Simulation summary

When CsK3S2 (space group P-4m2) is calculated with DFT (PBEsol), the unit-cell volume is 213.0 Å³ and the number of formula units Z is 1.
We ran hybrid DFT (HSE06) on CaTiN2 (space group Pmmn, orthorhombic) and found that its unit-cell volume (8 atoms) is 106.5 Å³.
We ran DFT (r2SCAN) on NiSn6Bi (space group C2/m, monoclinic) and found that its volume of the unit cell is 925.9 Å³ and its number of formula units Z is 4.
We ran DFT (r2SCAN) on Sn2O(PO4)2 (space group Pnma, orthorhombic) and found that its cell volume (52 atoms) is 740.0 Å³.